Calculated properties

Sr2Pd4AuSn3 (space group P-4m2) by r2SCAN → bulk resistivity times mean free path along the axis where the product is largest 27.7 ×10⁻¹⁶ Ω m²
Ba3La2(CO3)5F2 (space group #12), 300 K by r2SCAN → 50% thermal conductivity accumulation frequency 40 cm^-1
CmHSe (space group #187) by r2SCAN → V/N 17.8 Å3/atom
ZnGaAlTe4 (zinc gallium aluminum telluride) (space group #82), n-type conduction by HSE06+SOC → 300 K Seebeck coefficient when doped to 1e+18 carriers per cubic centimeter -375 uV/K, 300 K Seebeck coefficient when doped to 1e+19 carriers per cubic centimeter -188 uV/K, 300 K Seebeck coefficient when doped to 1e+20 carriers per cubic centimeter -61 uV/K, 300 K Seebeck coefficient when doped to 1e+21 carriers per cubic centimeter -35 uV/K
PtGe(001)/V2AlC(0001) interface by r2SCAN+rVV10 → ideal work of separation 3.71 J m-2, minimum distance across the interface d_min 2.38 Å, ΔΦ (PtGe relative to V2AlC) -0.136 eV
CaIr2Al2 intermetallic (space group #139), (101) surface plane by r2SCAN → E_vac − E_F 3.05 eV
Nb2B (space group R3m) by r2SCAN → V/N 14.2 Å3/atom
NbPd6Zn intermetallic (space group #123) by r2SCAN → total e–ph coupling constant 0.20, proportion of the total e-ph coupling strength λ carried by the three lowest-lying branches 35 %, superconducting T_c 0.00 K, superconducting critical temperature T_c (anisotropic calculation) 0.00 K, renormalized Sommerfeld coefficient γ_0(1 + λ_ep) 8.7 mJ/(K² mol of formula units), total DOS at the Fermi level (both spins) 0.39 per eV per atom
α-beryllium dichloride (space group #72) by r2SCAN+rVV10 → square root of the per-axis mean-square displacement (MSD) of Be at 298 K 0.157 Å, square root of the per-axis mean-square displacement (MSD) of Cl at 298 K 0.168 Å
MgIn12Sn3 intermetallic (space group #123) by r2SCAN → σ_abs/V for a small spherical nanoparticle in water at λ = 400–700 nm 3.9 μm²/μm³, σ_abs/V for a small spherical nanoparticle in water at λ = 700–1350 nm 1.1 μm²/μm³
scheelite-type zirconium orthogermanate by optB86b-vdW → second-order elastic constant C33 311 GPa, second-order elastic constant C44 74.3 GPa, second-order elastic constant C66 95.1 GPa
VW8Mo4 intermetallic (space group #166) by r2SCAN → plasma energy 6.20 eV, root-mean-square Fermi velocity 7.55 ×10⁵ m/s, ρ_0λ product 10.4 ×10⁻¹⁶ Ω m², ω_p,min 5.79 eV, maximum plasma frequency 6.39 eV, resistivity × MFP along the best axis 10.1 ×10⁻¹⁶ Ω m²
NdMgCu4 intermetallic (space group #216) by r2SCAN → Nd-site V_zz 0.00 ×10²¹ V/m², Mg-site V_zz 0.00 ×10²¹ V/m², Cu-site V_zz -4.19 ×10²¹ V/m², copper electric field gradient (EFG) asymmetry parameter 0.00, modulus of the copper nuclear quadrupole coupling e²Qq/h 22.3 MHz, highest NQR transition frequency for Cu 11.1 MHz
orthorhombic Ba2SiO4 (space group Pnma), Sb substituting for Si, 1 in 4 by AM05 (remark: doubtful: it includes the strain energy of another functional's geometry) → energy of substitution 7.16 eV
wurtzite gallium monoarsenide, vacancy on the Ga sublattice (V(Ga)), at the allowed chemical potentials that minimize its formation energy by r2SCAN with HSE06 band edges (remark: further charges may be stable) → defect formation enthalpy with the Fermi energy at midgap 2.16 eV
KPr(SeO4)2 (space group #14) by r2SCAN → bulk/shear modulus ratio 1.65, longitudinal acoustic velocity 4.17 km s⁻¹, transverse elastic wave velocity v_t 2.42 km s⁻¹, average speed of sound 2.68 km s⁻¹, θ_D 324 K, κ_min 0.82 W m⁻¹ K⁻¹